Simulation summary

AuKS (space group Cmcm, No. 63) | PET-OMat-S (machine-learned potential) (remark: doubtful: it relaxed to a cell whose proportions differ from the given one's by over 8%) | unit cell volume (12 atoms) 359.8 Å³
PdS6Ta2 (space group C2/m, No. 12) | r²SCAN+rVV10 | cell volume 351.0 Å³ | number of formula units Z 2
ordered Sc0.25In0.75N (space group Pm-3m, No. 221) | DFT-PBEsol | volume of the unit cell (8 atoms) 98.20 Å³
Au4V (space group C2/m, No. 12) | MACE-MPA-0 (machine-learned potential) | volume of the unit cell 172.5 Å³ | number of formula units Z 2
Al3AsGaN2P (space group Cm, No. 8) | DFT-r2SCAN | unit cell volume (Z = 2) 246.4 Å³
Bi2S2SnTe2 (space group I-4m2, No. 119) | DFT-PBE | unit cell volume 427.1 Å³ | number of atoms in the cell 14 | volume per atom 30.51 Å³
NiV (space group Pm-3m) | DFT (LDA) (remark: doubtful) | unit cell volume (2 atoms) 22.91 Å³
CoFe5Mn2 (space group I4mm, No. 107) | PET-OMat-S (machine-learned potential) | volume of the unit cell (16 atoms) 179.8 Å³ | volume per atom 11.24 Å³
MnNiO2 (space group R-3m, No. 166) | DFT-r2SCAN | volume of the conventional unit cell (hexagonal axes, Z = 3) 117.4 Å³
ordered GaP0.875As0.125 (space group F-43m, No. 216) | SevenNet-l3i5 (machine-learned potential) | unit cell volume (64 atoms) 1352 Å³
CsCl-type cobalt aluminide | DFT-r2SCAN | conventional cell volume (Z = 1) 22.76 Å³ | volume per atom 11.38 Å³
hexagonal delafossite CuO2Sc | PET-OMat-S+D3(BJ) (machine-learned potential) | conventional cell volume (Z = 2) 101.9 Å³
villiaumite (sodium fluoride) | PBE+D3 | volume of the conventional unit cell 99.44 Å³ | number of atoms in the cell 8
defect chalcopyrite CdAl2Te4 (space group I-4) | PET-OMat-S (machine-learned potential) | cell volume (Z = 2) 472.8 Å³
GePtO4 (space group I41md) | SG4 | volume of the conventional unit cell 243.2 Å³ | number of atoms in the cell 24
NbWS2Se2 (space group P3m1) | rev-vdW-DF2 | unit cell volume (Z = 2) 238.5 Å³
IrRu3 (space group Pm-3m) | r²SCAN+rVV10 | cell volume V 54.70 Å³ | number of atoms in the cell 4
ScRuNiSn (space group F-43m) | DFT-HSE06 | unit-cell volume 249.9 Å³ | number of formula units Z 4
CoMnS2 (space group R-3m, No. 166) | DFT-r2SCAN | cell volume V (hexagonal axes, Z = 3) 191.6 Å³ | volume per atom 15.97 Å³
CuF6K2Na elpasolite | DFT-r2SCAN | unit cell volume 548.8 Å³ | number of formula units Z 4 | volume per atom 13.72 Å³
BiAsO4 (space group I41/a) | DFT (LDA) | unit cell volume (24 atoms) 293.7 Å³
antiperovskite CSc3Sn | optB88-vdW | unit-cell volume 92.86 Å³ | number of atoms in the cell 5
CdZnSb4 (space group F222) | vdW-DF-cx | unit-cell volume 714.7 Å³ | number of atoms in the cell 24
NaYBr4 (space group P2/c) | DFT-r2SCAN | volume of the conventional unit cell 390.6 Å³ | number of atoms in the cell 12
HI2Rb (space group I4/mcm, No. 140) | DFT-r2SCAN | cell volume 611.3 Å³ | number of atoms in the cell 16
CoSi6Sr (space group P4/mmm, No. 123) | r²SCAN+rVV10 | unit cell volume (Z = 1) 129.4 Å³
MgCdS2 (space group P3m1) | DFT-PBE | conventional cell volume 98.22 Å³ | number of atoms in the cell 4
Ca10O24P6Se (space group P-3, No. 147) | DFT-r2SCAN | cell volume 533.4 Å³ | number of formula units Z 1 | volume per atom 13.01 Å³
Au2GeLaZn (space group P4/nmm, No. 129) | DFT-r2SCAN | unit cell volume (Z = 2) 207.8 Å³
Ru3Zn (space group P4/mmm, No. 123) | MACE-MPA-0 (machine-learned potential) | conventional cell volume 55.70 Å³ | number of formula units Z 1 | volume per atom 13.93 Å³
ordered CdS0.75Se0.25 (space group P3m1, No. 156) | PBE+D3(BJ) | volume of the unit cell (8 atoms) 205.2 Å³ | volume per atom 25.65 Å³
Cs2GeI6Sn (space group P4/m, No. 83) | DFT-PBEsol | unit cell volume 427.5 Å³ | number of formula units Z 1